HSE06+D3(BJ) run on SbAsP₂ [Cm] (remark: doubtful: it relaxed to a cell whose proportions differ from the given one's by over 8%) finished: average DOS within approximately ±0.4 eV of the Fermi level = 0.134 states/eV per atom, mixing energy relative to AsP and SbP in the P3̄m1 structure = 7.741 meV per atom
HSE run on La₂PdGe₂ [C2/m] finished: average DOS within approximately ±0.4 eV of the Fermi level = 0.412 states/eV per atom
vdW-DF2 run on Nb₂V₃Al [R3̄m] finished: average DOS within approximately ±0.4 eV of the Fermi level = 1.196 states/eV per atom
GGA-PBEsol run on Ta₂WMo₂ [Fmm2], neutral Ta monovacancy (VTa) (next to 4 Mo and 4 Ta), supercell of 35 atoms finished: average DOS within approximately ±0.4 eV of the Fermi level = 0.674 states/eV per atom
GGA-PBEsol run on Ti₂Ir [Fd3̄m] finished: average DOS within approximately ±0.4 eV of the Fermi level = 1.254 states/eV per atom
BEEF-vdW run on CrPt₆Cu [Fm3̄m], neutral antisite Cr on the Cu sublattice (CrCu), supercell of 32 atoms finished: average DOS within approximately ±0.4 eV of the Fermi level = 1.190 states/eV per atom, spin polarization near the Fermi level = 29.51 %, maximum local spin moment = 2.835 Bohr magnetons
GGA-PBEsol run on Nb₄Pd₃Pt₉ [Cm] finished: average DOS within approximately ±0.4 eV of the Fermi level = 0.579 states/eV per atom, mixing energy relative to NbPt₃ and NbPd₃ in the Pmmn structure = -14.29 meV per atom
HSE run on ScZr₂NbC₄ [Cmmm] finished: average DOS within approximately ±0.4 eV of the Fermi level = 0.112 states/eV per atom
HSE03 run on ZrTa₂AlC₂ [P6₃/mmc] (remark: doubtful: the average over energy may be far from the value at the Fermi level itself, and can even change the other way) finished: average DOS within approximately ±0.4 eV of the Fermi level = 0.249 states/eV per atom
HSE run on Ti₃Te [P1], substitutional Cl on the Te site (ClTe), 1 of 8 replaced finished: average DOS within approximately ±0.4 eV of the Fermi level = 0.515 states/eV per atom
GGA-PBEsol run on BaPtP₂ [P2/m], substitutional Pd on the Pt site (PdPt), 1 of 8 replaced finished: average DOS within approximately ±0.4 eV of the Fermi level = 0.140 states/eV per atom
r²SCAN run on Zr₃W₃C₅ [Cm], biaxial ε∥ = +2%, (001) plane finished: average DOS within approximately ±0.4 eV of the Fermi level = 0.372 states/eV per atom, strain energy = 13.21 meV per atom, mean biaxial stress (tension positive) = 8.357 GPa
GGA-PBEsol run on CaCoNiGe₂ [I4̄m2], substitutional Ir on the Co site (IrCo), 1 of 5 replaced finished: average DOS within approximately ±0.4 eV of the Fermi level = 0.623 states/eV per atom, spin polarization near the Fermi level = 1.47 %, total magnetic moment per cell = 2.811 Bohr magnetons, maximum local spin moment = 0.518 Bohr magnetons
LDA run on Ga₂AlP₂Sb [Fmmm] finished: average DOS within approximately ±0.4 eV of the Fermi level = 0.495 states/eV per atom
rSCAN run on TiWSi₂O₈ [Imm2], 1/1 superlattice finished: average DOS within approximately ±0.4 eV of the Fermi level = 0.297 states/eV per atom, spin polarization near the Fermi level = 29.99 %, maximum local spin moment = 0.290 Bohr magnetons
HSE run on Ti5Ta3C4 [R3m], Sc substituting for Ti (site 1 of 3), 1 in 20 finished: average DOS within approximately ±0.4 eV of the Fermi level = 0.410 states/eV per atom